Computed values

At the B3LYP+SOC level, triclinic ordered CuInTe0.75Se0.25S (P1) shows a volume of the unit cell of 425.4 Å³ and a number of atoms in the cell of 16.
According to DFT-r2SCAN, cubic Cs2Pb2Te3 (I213) has a volume of the unit cell of 1609 Å³ and a number of formula units Z of 4.
According to DFT-r2SCAN, rhombohedral Pt2Cu3 (R-3m) has a volume of the unit cell (hexagonal axes, 15 atoms) of 198.9 Å³ and a volume per atom of 13.26 Å³.
According to BEEF-vdW, B2 VRu has a volume of the unit cell of 27.28 Å³, a number of atoms in the cell of 2 and a volume per atom of 13.64 Å³.